Computed values

compound, symmetry, theory, result
Li2SiSe3, Cmc21, "r2SCAN+D4, harmonic", ratio of the frequencies just above and just below the lowest phonon gap in r2SCAN (1 for a gapless spectrum) 1.14; r2SCAN ZPE 43.1 meV/atom; r²SCAN-calculated S_vib at 298 K 180.0 J/(mol K)
Mg5InSn4, P4/mmm, DFT-r2SCAN, distance to the convex hull 144 meV/atom; cohesive energy (E_coh) 2.45 eV atom⁻¹; density of states at the Fermi level 0.42 per eV per atom; Sommerfeld constant without mass enhancement 9.9 mJ/(mol K²); density ρ 5.01 g/cc; ΔEf with SOC -0.051 eV atom⁻¹